Simulation summary

- Mg5TeSe4 (I-4m2), electrons: r²SCAN with spin–orbit coupling highest power factor over relaxation time (300 K) 1.9 ×10¹⁰ W/(m K² s), highest power factor over relaxation time (600 K) 5.1 ×10¹⁰ W/(m K² s), highest power factor over relaxation time (900 K) 11 ×10¹⁰ W/(m K² s)
- Fe3TeO8 (P2): DFT (r2SCAN) Curie Weiss temperature -634 K, magnon bandwidth 98 meV
- Tl3SbS4 (P-1): r²SCAN+rVV10 electron density of states mass 0.62 m_e, effective density of conduction states at 300 K 1.2e+19 per cm³, distance to the next conduction band 0.20 eV, hole mass 0.99 m_e, hole density of states mass 2.5 m_e, effective density of valence states at 300 K 1e+20 per cm³
- ScAgGa (P-6m2), +0.75% uniaxial deformation along [1-100]: PET-MAD-S 1.6 (machine-learned potential) lowest optical phonon at the zone centre (negative if imaginary) 75.54 cm⁻¹
- LaYVO5 (P21/m): a learned potential, on a structure that the potential relaxed and DFT didn't volume by a learned potential, on a structure that it relaxed and DFT didn't 14.05 Å³ per atom, formation energy by a learned potential, on a structure that it relaxed and DFT didn't -3.445 eV per atom, energy above rivals by a learned potential, on a structure that it relaxed and DFT didn't 37 meV per atom
- SnGe3 (Cmcm): PBEsol+D3(BJ) density of states within about 0.2 eV of the Fermi level 0.045 states/eV per atom
- Y2NpO6 (Immm): r²SCAN+rVV10 calculated band gap 0.62 eV
- monoclinic Al2O3(100)/orthorhombic Zn2SnO4(011) [spinel (111)]: r²SCAN+rVV10 work of separation 1.48 J/m², shortest distance across 1.87 Å
- Ba4Li3AgAs4 (Imm2), on the lattice of Ba4Li3AgP4: DFT (r2SCAN) mean distance to the nearest neighbour 2.857 Å, mean distance from the As site to its 3 nearest neighbours 2.604 Å
- Hf2CoGe2 (P4/mbm), (1 0 0) slab, 12.4 Å thick film: DFT (r2SCAN) density of states within about 0.2 eV of the Fermi level 0.376 states/eV per atom
- ScCo3P2 (C2/m): DFT (r2SCAN) plasma frequency 2.03 eV, rms Fermi velocity 2.41 ×10⁵ m/s, resistivity times mean free path 29.9 ×10⁻¹⁶ Ω m², lowest plasma frequency 1.16 eV, highest plasma frequency 2.39 eV, resistivity times mean free path along best axis 21.0 ×10⁻¹⁶ Ω m²
- Cr(110) on HfO2(111) (baddeleyite structure): r²SCAN+rVV10 (remark: this method failed a lab check: a work of adhesion's change between two substrates) work of separation 1.84 J/m², work of adhesion (at most twice the metal's surface energy) 1.84 J/m², contact angle 114 degrees
- SmMgIn (P-62m): DFT (r2SCAN) energy of formation -0.54 eV/atom
- Ti2WRh (P4/mmm): vdW-DF-cx lowest optical phonon at the zone centre (negative if imaginary) 132.2 cm⁻¹
- CaYAu3 (Cmcm): DFT (r2SCAN) unscreened plasma energy of free electrons 4.18 eV, least unscreened plasma energy over polarisations 3.74 eV, lowest plasmon 11.37 eV, plasmonic quality −ε1/ε2 at 633 nm 0.63, sunlight absorbed by an opaque piece 38 %, daylight through a 10 nm film 42 %
- Y4Pd15Sb (P4/mmm): DFT (r2SCAN) reflectance (450 nm) 57 %, reflectance (550 nm) 49 %, reflectance (633 nm) 46 %, reflectance (650 nm) 47 %
- In3Ga2B2Bi7 (R3m): DFT-PBEsol (remark: without LO-TO splitting) top optical phonon 451 cm-1
- C10H6As4O4 (Fmmm): MS-PBEl calculated band gap 0.00 eV
- Ba2Mo3O10 (C2/m): r²SCAN+U distance to the next valence band of its spin 0.66 eV
- In substituting for Si at the Ti5Si3(0001)/Si(111) interface, 1.95 × 10¹⁴ atoms per square centimeter: DFT (r2SCAN) (remark: another sort of site lies lower; an idealized interface; this method failed its lab check) electron barrier 0.52 eV, hole barrier 0.26 eV
- KVNiAs2 (I-4m2): DFT (r2SCAN) field gradient Vzz (As) 10.5 ×10²¹ V/m², field gradient's asymmetry (As) 0.29, quadrupole coupling size (As) 79.0 MHz, highest NQR line (As) 40.0 MHz
- Ga2Sn2Se5 (Pna21), recoil-free γ-ray resonance absorption by tin-119: r²SCAN+rVV10 mean isomer shift against CaSnO3 or SnO2 3.43 mm/s
- MgV2S6 (C2/m), -3% biaxial strain parallel to (001): DFT (r2SCAN) lattice constant a 11.44 Å, lattice constant b 4.068 Å, lattice constant c 8.705 Å, density 2.640 g/cm³, mean distance to the nearest neighbour 2.185 Å, shortest distance from S to its first shell of neighbours 2.058 Å
- P-3m1 PtSe2(0001) on Fm-3m Rb2Se(111): r²SCAN+rVV10 shortest distance across 3.30 Å, interface dipole 1.89 eV
- Y2TiSi2 (P4/mbm): DFT (r2SCAN) mean Bader charge (Y) 1.52 e, mean Bader charge (Ti) 0.53 e, mean Bader charge (Si) -1.79 e
- Rb2XeF8 (Imm2): DFT (r2SCAN) nearest neighbours (Xe–F) 2.01 Å, nearest neighbours (Rb–F) 2.72 Å
- NbW (I41/amd): hybrid DFT (HSE06) calculated band gap 0.00 eV
- Ba3W2O9 (R-3c), Cs on the Ba site, 1 in every 6 substituted: r²SCAN+D3(BJ)-ATM net spin moment of the cell 1 μB, largest spin moment on one atom 0.666 μB
- CaCoH3 (Pm-3m): DFT (r2SCAN) Neel temperature 470 K, mean field temperature 729 K, Curie Weiss temperature -1060 K, magnon bandwidth 239 meV, fastest magnon speed 70 km/s
- La2PdIn3 (Pmm2): DFT (r2SCAN) colour CIELAB (L*) 76, colour CIELAB (a*) -1, colour CIELAB (b*) 4, colour CIELAB (C*) 4
- CsGdMnO3 (Cmcm): r²SCAN+U hole mass (along a) 4.7 m_e, hole mass (along c) 9.5 m_e
- BaSm2NiO5 (Immm): r²SCAN+U mean Bader basin volume (Ba) 23.6 Å³, mean Bader basin volume (Sm) 15.1 Å³, mean Bader basin volume (Ni) 8.7 Å³, mean Bader basin volume (O) 13.4 Å³